{"formula": "BaAg₂Cl₆", "sg": "Immm", "xc": "r2SCAN+rVV10", "C11 [GPa]": 62.0, "C12 [GPa]": 37.7, "C13 [GPa]": 39.1, "C22 [GPa]": 46.1, "C23 [GPa]": 17.8, "C33 [GPa]": 87.7}
{"formula": "Co₅Ni₆Pt", "sg": "Cmmm", "xc": "r2SCAN meta-GGA", "C44 [GPa]": 138, "C55 [GPa]": 139, "C66 [GPa]": 169}
{"formula": "CaO₂", "sg": "Pna2₁", "xc": "r2SCAN meta-GGA", "C11 [GPa]": 165, "C12 [GPa]": 66.1, "C13 [GPa]": 74.5, "C22 [GPa]": 166, "C23 [GPa]": 71.7, "C33 [GPa]": 155}
{"formula": "MgFeSi₂O₆", "sg": "C2/c", "xc": "r2SCAN+U", "C44 [GPa]": 68.9, "C55 [GPa]": 60.9, "C66 [GPa]": 34.6, "C15 [GPa]": 24.4, "C25 [GPa]": 5.8, "C35 [GPa]": 2.8}